Formula	Symmetry	Case	Method	Remark	Result
Ag2SnSe3	Imm2	Se_i, in the growth regime where the defect forms most readily	r2SCAN+rVV10 with HSE06 band edges	further charges may be stable	formation energy (charge 0, Fermi level at VBM) 0.98 eV
PdSe (palladium(II) selenide)	P4_2/mbc	I_Se, Wyckoff position 16i (0.11, 0.82, 0.22), at the chemical potential limit that most favours the defect	r2SCAN with HSE06 band edges	further charges may be stable	formation energy (charge +1, Fermi level at VBM) 0.59 eV; formation energy (charge 0, Fermi level at VBM) 1.49 eV
Cs3Pr2PmS6	C2/m	Pm_Pr, in the growth regime where the defect forms most readily	r2SCAN+rVV10 with HSE06 band edges	-	formation energy (charge +2, Fermi level at VBM) -0.12 eV; formation energy (charge +1, Fermi level at VBM) -0.12 eV; formation energy (charge 0, Fermi level at VBM) 0.00 eV
AgCu2TaSe4	P-42m	Ag_Cu, in the growth regime where the defect forms most readily	r2SCAN+rVV10 with HSE06 band edges	-	formation energy (charge 0, Fermi level at VBM) 0.19 eV
Cs2SO4 (cesium sulfate)	Pnma	V_O, Wyckoff position 4c at (0.44, 0.25, 0.59), growth conditions giving the defect its lowest formation energy	r2SCAN with HSE06 band edges	further charges may be stable; From another starting structure this defect rearranged the whole cell, so a lower form exists, its energies are upper limits, and its levels may be wrong	formation energy (charge +2, Fermi level at VBM) -1.14 eV; formation energy (charge +1, Fermi level at VBM) -1.33 eV; formation energy (charge 0, Fermi level at VBM) 0.52 eV
YSc3Se6	P2_1/m	Sc_i, in the growth regime where the defect forms most readily	r2SCAN with HSE06 band edges	further charges may be stable	formation energy (charge +3, Fermi level at VBM) -2.75 eV; formation energy (charge +2, Fermi level at VBM) -1.91 eV
Bi2S6O21	P-1	H_i, in the growth regime where the defect forms most readily	r2SCAN with HSE06 band edges	-	formation energy (charge +1, Fermi level at VBM) -2.29 eV; formation energy (charge -1, Fermi level at VBM) 4.18 eV
Ag2MgGeS4	I-4	Ag_Mg, in the growth regime where the defect forms most readily	r2SCAN with HSE06 band edges	further charges may be stable	formation energy (charge +3, Fermi level at VBM) 1.04 eV; formation energy (charge -1, Fermi level at VBM) 1.31 eV; formation energy (charge -2, Fermi level at VBM) 4.43 eV